Simulation summary

Crystal	Symmetry	Method	Result
tetragonal MnRh2Ge4	P4/mmm	BEEF-vdW	volume of the conventional unit cell 108.1 Å³; number of atoms in the cell 7
MgZn5CdS7	Cm	GGA-PBEsol	volume of the conventional unit cell (Z = 2) 570.2 Å³